Task: estimate the HSE06 hybrid DFT result for rhombohedral Sr3SnSeS3 (space group R3m).
Answer: theoretical smallest direct gap 1.69 eV, theoretical band gap with SOC 1.58 eV, mass density 4.07 g cm⁻³ and ΔE vs. competing phases 24 meV per atom

Task: estimate the r²SCANh result for LiZnAl3P4 (space group P-42m).
Answer: average volume per atom 18.8 Å^3/atom

Task: estimate the r2SCAN meta-GGA result for tetragonal Nb4CoCu (space group P4/mcc).
Answer: average volume per atom 15.8 Å^3/atom

Task: estimate the HSE06@PBE result for Na2SiO3 (space group Cmc21) (+2% biaxial strain in the (010) plane, other dimensions held).
Answer: theoretical Eg^dir 5.776 eV

Q: What does HSE06, with the vacuum from r²SCAN+rVV10 give for orthorhombic LaBi3O4I4(010) surface (space group Amm2)?
A: The HSE06 depth of the valence band maximum below the vacuum level is 6.12 eV and the surface HSE06 electron affinity is 3.62 eV.

Q: What does RPBE+D3 give for a nanosheet of Bi2Sb2S3Te3?
A: The EA is 4.58 eV.

Task: estimate the r2SCAN meta-GGA result for tetragonal Li2AgPS4 (space group I-42m).
Answer: theoretical smallest direct gap 3.00 eV

Task: estimate the DFT-LDA result for tetragonal AgRh (space group P4/mmm) (remark: doubtful).
Answer: average volume per atom 14.7 Å^3/atom

Q: What does HSE06@PBE give for rhombohedral RbO3Br (space group R3m)?
A: The theoretical bandgap is 5.26 eV.

Q: What does PBEsol+DMFT at 600 K with a fixed double counting, paramagnetic give for tetragonal Ti5SiSb2 (space group I4/mcm) (double counting: fixed, kelvin: 600)?
A: The paramagnetic DMFT band gap is 0.0 eV, the DMFT mass enhancement is 1.2, the γ per formula unit (DMFT) is 20.1 mJ/(mol K²), the maximum persistent local magnetic moment along one axis in the paramagnetic state (DMFT) is 0.2 μB and the largest equal-time local moment ⟨m_z²⟩^(1/2) from dynamical mean-field theory (DMFT) is 1.68 μB.

Task: estimate the MACE-MPA-0 (machine-learned potential) result for MgPb3S4 (space group Pm-3m).
Answer: GH 25.46 GPa, polycrystalline Young's modulus (Hill) 65.86 GPa, highest Gamma-point phonon wavenumber of the calculated cell 150.5 cm-1, Poisson's ratio νH in the Hill approximation 0.293, longitudinal wave speed cL in a polycrystal 3.713 km/s and S-wave velocity of the polycrystalline material 2.009 km/s

Q: What does DFT-LDA give for trigonal NiAuCu2In2(11-20) surface (space group P3m1) (d_slab = 8.8 Å)?
A: The DOS near EF (about ±0.2 eV) is 0.407 states/eV per atom.